DFT results

At the r2SCAN+rVV10 level, La4N2Se3 [C2/c] shows a unit cell volume of 906.8 Å³, a number of formula units Z of 4 and a volume per atom of 25.19 Å³.
According to TM, HfRhCuSi2 [I-4m2] has a volume of the conventional unit cell (10 atoms) of 143.3 Å³.
At the r2SCAN meta-GGA level, MgLu2HfO6 (magnesium lutetium hafnium oxide) [R3] shows a cell volume (hexagonal axes, 30 atoms) of 371.6 Å³.
According to r2SCAN meta-GGA, intermetallic Ca2Zn [C2/m] has a unit cell volume of 382.0 Å³ and a number of formula units Z of 4.
According to HSE06+D3, AgCuZnSiTe4 [I-4] has a unit cell volume of 431.5 Å³ and a number of formula units Z of 2.
According to DFT (PBEsol), Nb2InSn3 [Fdd2] has a cell volume V (48 atoms) of 1066 Å³.
At the r2SCAN+U level, Zn2FeWO6 (zinc iron tungsten oxide) [P1] shows a unit cell volume (10 atoms) of 109.0 Å³ and a volume per atom of 10.90 Å³.
According to TM, Pt3Sn [Fm-3m] has a cell volume (Z = 4) of 260.7 Å³.
According to PET-OMat-S (machine-learned potential), SrLaPd4As4 (strontium lanthanum palladium arsenide) [C2/m] has a unit cell volume (20 atoms) of 403.7 Å³.
According to PET-OMat-S (machine-learned potential), intermetallic RuAgCo2Al4 [I4/mmm] has a volume of the conventional unit cell of 210.7 Å³, a number of atoms in the cell of 16 and a volume per atom of 13.17 Å³.
According to AM05, Ni3Al [Fm-3m] has a cell volume V of 175.4 Å³ and a number of formula units Z of 4.
According to PBE+U, VSbO3 [Cc] has a unit cell volume of 275.2 Å³, a number of atoms in the cell of 20 and a volume per atom of 13.76 Å³.
At the PET-OMAD-S (machine-learned potential) level, intermetallic LaPtGa3 [I4mm] shows a unit cell volume of 195.2 Å³ and a number of formula units Z of 2.
At the r2SCAN meta-GGA level, KCuF5 (potassium copper fluoride) [Imma] shows a unit cell volume (Z = 4) of 423.9 Å³.
At the HSE06 hybrid DFT level, FrBiBr6 [R-3] shows a volume of the conventional unit cell (hexagonal axes, 24 atoms) of 975.5 Å³ and a volume per atom of 40.65 Å³.
According to r2SCAN meta-GGA, Rb3Pd9Ge4Si2 [Cm] has a volume of the conventional unit cell of 1372 Å³ and a number of atoms in the cell of 72.